Computed values

Compound, Symmetry, Case, Method, Remark, Shortest Ba–neighbor distance in the first coordination shell [angstrom], Longest Ba–neighbour distance in the first coordination sphere [angstrom]
rhombohedral Ba2LaTaO6, No. 148, +1.6% uniaxial strain along [1-100], HSE, "doubtful: the cells may differ in a second way, such as a distortion that only some of them made, so their differences needn't come from the stated change", 2.729, 2.780